Compound	Symmetry	Case	Theory	Remark	Result	observed
DySI	#59	holes in the valence band	HSE	-	Seebeck coefficient at 600 K and a carrier concentration of 1e+18 cm⁻³ 671 μV/K; Seebeck coefficient at 600 K and a carrier concentration of 1e+19 cm⁻³ 473 μV/K; Seebeck coefficient at 600 K and a carrier concentration of 1e+20 cm⁻³ 278 μV/K; Seebeck coefficient at 600 K and a carrier concentration of 1e+21 cm⁻³ 110 μV/K	-
Li$_{4}$NCl	#166	-0.5% (0001) biaxial strain	DFT-LDA	-	calculated minimum direct energy gap 2.052 eV	-
CoAuS$_{2}$	#194	n-type carriers	r²SCAN+SOC	The undoped crystal's own electrons and holes change the coefficient by 10 μV/K or more up to 10¹⁹ per cm³ at 600 K and up to 10²⁰ at 900 K, and the second set's often at heavier doping and lower temperature too. Those values hang on the gap, and on giving electrons and holes the same relaxation time. r2SCAN usually makes a gap too narrow. HSE06 gives these bands a gap of 1.17 eV	Seebeck coefficient at 900 K and a carrier concentration of 1e+19 cm⁻³ -271 μV/K; Seebeck coefficient at 900 K and a carrier concentration of 1e+20 cm⁻³ -346 μV/K; Seebeck coefficient at 900 K and a carrier concentration of 1e+21 cm⁻³ -178 μV/K	-
orthorhombic dimolybdenum carbide (101) contact to rhombohedral barium hexafluorosilicate (11$\bar{2}$0)	-	-	r²SCAN+rVV10 with HSE06 band edges	this method failed a lab check: a barrier's change between two metals on one substrate	barrier height Φ$_{Bn}$ 3.64 eV; barrier height Φ$_{Bp}$ 6.68 eV	-
C5H6N2O2	Ibam	-	r²SCAN+rVV10	-	formation energy from the elements -0.38 eV/atom	-
LiBa$_{2}$Pb$_{6}$	#225	-	r²SCAN	-	Ba-5d N(E$_{F}$) per eV per Ba atom 0.31; Pb-6s N(E$_{F}$) per eV per Pb atom 0.022; Pb-6p N(E$_{F}$) per eV per Pb atom 0.30	-
Bi$_{2}$Se$_{2}$S	#62	-	r²SCAN+rVV10	-	volume 27.0 Å^3/atom	-
Au$_{4}$Pd$_{4}$Ge	#139	-	OFR2	-	near-Fermi-level density of states (DOS, window half-width ≈ 0.2 eV) 0.399 states/eV per atom	-
Ti$_{2}$CuZn$_{5}$	#139	-	r²SCAN	-	bulk modulus B 116 GPa	-
Cd$_{2}$GaAlSb$_{2}$Te$_{2}$	#6	-	HSE	-	calculated E$_{gap}$ 1.40 eV	-
Ba$_{3}$HoInS$_{6}$	#167	-	HSE	4f levels left out	calculated direct band gap 3.64 eV	-
BaAg$_{2}$GeSe$_{2}$S$_{2}$	#5	n-type carriers	HSE06+SOC	-	max. power factor/τ (Seebeck magnitude ≥ 100 μV/K, T = 300 K) 4.6 ×10¹⁰ W/(m K² s); max. power factor/τ (Seebeck magnitude ≥ 100 μV/K, T = 600 K) 13 ×10¹⁰ W/(m K² s); max. power factor/τ (Seebeck magnitude ≥ 100 μV/K, T = 900 K) 26 ×10¹⁰ W/(m K² s)	-
HfTi$_{4}$Sn	#191	-	r²SCAN	-	largest local spin moment inside an integration sphere 0.86 Bohr magnetons	-
La$_{2}$Co$_{2}$Ni$_{15}$	#166	-	r²SCAN	-	5d orbital population per La atom (occupied states) 2.6; DOS-weighted average of E − E$_{F}$ over occupied La 5d states -2.92 eV; 4f orbital population per La atom (occupied states) 0.2; DOS-weighted average of E − E$_{F}$ over occupied La 4f states -1.90 eV; 3d orbital population per Co atom (occupied states) 7.7; DOS-weighted average of E − E$_{F}$ over occupied Co 3d states -2.77 eV	-
Co$_{2}$PtAl$_{3}$	#65	-	MACE-MPA-0 (machine-learned potential)	doubtful: it relaxed to a cell whose proportions differ from the given one's by over 8%; without LO-TO splitting	maximum zone-center phonon frequency (no LO-TO splitting) 342 cm-1	-
Ba$_{2}$Ta$_{2}$O$_{7}$	#63	-	r²SCAN	-	Froehlich coupling parameter of the electron polaron 4.06; electron polaron stabilization energy 235 meV; Frohlich coupling strength for holes 5.18; polaron binding energy for holes 322 meV; effective LO phonon energy ħω_LO 56 meV	-
cubic lead fluoride (110) on trigonal silica(01$\bar{1}$1)	-	-	r²SCAN+rVV10 with HSE06 band edges	-	VBO (PbF$_{2}$ relative to SiO$_{2}$) 0.988 eV; CBO (PbF$_{2}$ relative to SiO$_{2}$) -1.45 eV	-
K$_{4}$Cr$_{2}$O$_{7}$	#5	-	r²SCAN+U	-	average net Bader charge per K atom 0.87 e; average net Bader charge per Cr atom 2.07 e; average net Bader charge per O atom -1.09 e	-
Nd4O4Se3	Amm2	-	r²SCAN	4f levels left out	convex hull distance ΔE$_{hull}$ 0.0 meV/atom; theoretical density 6.60 g cm⁻³	density 6.86 g/cm³ (X-ray density)
orthorhombic disilicon dinitride oxide (110) on orthorhombic AlGaN$_{2}$(010) [wurtzite (10-10)]	-	-	r²SCAN+rVV10 with HSE06 band edges	-	VBO (Si$_{2}$N$_{2}$O relative to AlGaN$_{2}$) -0.217 eV; CBO (Si$_{2}$N$_{2}$O relative to AlGaN$_{2}$) 2.04 eV	-
Fe$_{2}$Co$_{4}$Si$_{3}$Ge	#25	+2% [001] uniaxial strain, lateral dimensions fixed	GGA-PBEsol	doubtful	strain energy per atom 4.527 meV/atom	-
RuNi$_{2}$Al$_{3}$	#164	+1.5% (11$\bar{2}$0) biaxial strain	HSE	-	volume 12.5 Å^3/atom	-
MgCo$_{6}$AsP$_{3}$	#38	-	r²SCAN	-	Co-3d N(E$_{F}$) per eV per Co atom 0.56; As-4s N(E$_{F}$) per eV per As atom 0.029; As-4p N(E$_{F}$) per eV per As atom 0.21; P-3p N(E$_{F}$) per eV per P atom 0.18	-
BaCu6Ge2	P4/mmm	-	r²SCAN	-	imaginary part of the interband dielectric function at 0.5 eV 46; imaginary part of the interband dielectric function at 0.75 eV 32; imaginary part of the interband dielectric function at 1 eV 30; imaginary part of the interband dielectric function at 1.25 eV 23; imaginary part of the interband dielectric function at 1.5 eV 20; imaginary part of the interband dielectric function at 2 eV 14	-